* ScTiIrGa [P4mm]: DFT (r2SCAN) (remark: elastically unstable) ρ_calc 8.88 g/cm3
* an amorphous solid of 54.8% PbO, 18.3% Bi2O3, 9.1% Al2O3, 17.8% SiO2 by moles: r2SCAN+rVV10 (remark: a learned potential made the glass) density d 7.22 g/cm3
* ZnHg₂S₃ [Cc]: DFT (r2SCAN) ρ_calc 6.580 g/cm3, average nearest-neighbour interatomic distance 2.411 Å, a-axis lattice constant 7.017 Å, length of lattice vector b 12.24 Å, unit-cell edge length c 6.994 Å, β (conventional cell) 109.0 deg
* glassy 25Al₂O₃·33.8ZrO₂·27.5HfO₂·13.7TeO₂: r2SCAN+rVV10 (remark: a learned potential made the glass) volumetric mass density 5.729 g/cm3, elastic modulus (E) 129.770 GPa, average cation coordination 5.561, mean bond distance 2.013 Å, per-atom formation energy -3.197 eV per atom
* Rb₂HgSnTe₄ [I-42m]: DFT (r2SCAN) ρ_calc 5.55 g/cm3, E_compound − E_competing phases -21 meV/atom, cohesive energy (E_coh) 2.50 eV per atom
* glassy 66HfO₂·34ZrO₂: r2SCAN+rVV10 (remark: a learned potential made the glass) density d 8.01 g/cm3
* GeS₂ [Cc]: r2SCAN+rVV10 ρ_calc 3.01 g/cm3, cohesive energy (E_coh) 3.60 eV per atom [experimental value: GeS2 (orthorhombic, Fdd2): density 2.94 g/cm³ (single crystal); GeS2 (phase not stated): cohesive energy 3.63 eV per atom (heats of formation)]
* amorphous Hf54Y38Al8 oxynitride with 19% N: r2SCAN+rVV10 (remark: a learned potential made the glass) density d 7.44 g/cm3
* Ca₈Y₂Ni₁₆GeSi₃ [P2₁/c]: DFT (r2SCAN) ρ_calc 5.71 g/cm3, E_compound − E_competing phases 81 meV/atom, cohesive energy (E_coh) 4.25 eV per atom, density of states at the Fermi level 0.56 per eV per atom
* glassy 42.6Ta₂O₅·52.9PbO·4.4Nb₂O₅: r2SCAN+rVV10 (remark: a learned potential made the glass) density d 7.81 g/cm3
* Ba₈BiCr₇F₄₀ [P1]: r2SCAN+U ρ_calc 5.04 g/cm3, E_compound − E_competing phases 17 meV/atom
* Ta2ZrN3 [Ima2]: DFT (r2SCAN) ρ_calc 11.45 g/cm3, average nearest-neighbour interatomic distance 2.086 Å, a-axis lattice constant 5.950 Å, length of lattice vector b 9.155 Å, unit-cell edge length c 5.273 Å, ⟨d⟩ from the Zr site to its 6 NNs 2.247 Å
* orthorhombic perovskite SrRuO₃: DFT (r2SCAN) ρ_calc 6.48 g/cm3 [experimental value: density 6518 kg/m³, or 6.518 g/cm³ (orthorhombic perovskite)]
* Be₂GeSiN₄ [Pc]: DFT (r2SCAN) ρ_calc 4.14 g/cm3, E_compound − E_competing phases 3 meV/atom, cohesive energy (E_coh) 5.49 eV per atom
* 2H-LiNbSe₂: r2SCAN+rVV10 ρ_calc 5.96 g/cm3, E_compound − E_competing phases -33 meV/atom, cohesive energy (E_coh) 4.70 eV per atom
* a-Co₉₀P₁₀: DFT (r2SCAN) (remark: a learned potential made the glass; some cells are partly ordered) density d 8.51 g/cm3
* Be₂TeSe [I-42d]: r2SCAN+rVV10 ρ_calc 4.75 g/cm3, E_compound − E_competing phases 27 meV/atom, cohesive energy (E_coh) 3.92 eV per atom
* SnGeO4 [P2/c]: r2SCAN+rVV10 ρ_calc 6.82 g/cm3, E_compound − E_competing phases 31 meV/atom, cohesive energy (E_coh) 5.05 eV per atom
* BaIr₂Al₂ [I4/mmm]: DFT (r2SCAN) ρ_calc 9.59 g/cm3, E_compound − E_competing phases 188 meV/atom, cohesive energy (E_coh) 5.34 eV per atom, density of states at the Fermi level 0.48 per eV per atom
* CsKSi2 [C2/c]: r2SCAN+rVV10 ρ_calc 2.71 g/cm3, E_compound − E_competing phases 21 meV/atom, cohesive energy (E_coh) 2.98 eV per atom
* Bi₂Ga₄O₉ [Pbam]: DFT (r2SCAN) ρ_calc 7.14 g/cm3, E_compound − E_competing phases -21 meV/atom, cohesive energy (E_coh) 4.61 eV per atom
* RhNbO₄ [P2₁]: DFT (r2SCAN) ρ_calc 6.41 g/cm3, E_compound − E_competing phases 22 meV/atom, cohesive energy (E_coh) 5.91 eV per atom
* D88 Ti₅Si₃: DFT (r2SCAN) ρ_calc 4.38 g/cm3, E_compound − E_competing phases -37 meV/atom, cohesive energy (E_coh) 5.48 eV per atom, density of states at the Fermi level 0.49 per eV per atom [experimental value: density 4.315 g/cm³ (X-ray)]
* KAu₃GeS₄ [Pbca]: DFT (r2SCAN) ρ_calc 5.94 g/cm3, cohesive energy (E_coh) 3.50 eV per atom